Br substituting for Se (Br(Se)) in tetragonal barium triselenide (space group P-42₁m) (site multiplicity 4, Wyckoff letter e, coordinates 0.19 0.69 0.48) was studied in r²SCAN+rVV10 with HSE06 band edges, where its zero-phonon line (ZPL) for electron capture at q = +1 equals 1.13 eV, its Franck-Condon shift dFC for capture of an electron by a center of charge +1 equals 0.74 eV, its mean energy of the phonons coupled to electron capture by a center of charge +1 equals 15 meV, its Huang–Rhys factor (lower bound) for electron capture in the +1 charge state equals 48.0 and its configuration-coordinate crossing-point barrier for electron capture by the +1 charge state equals 0.05 eV.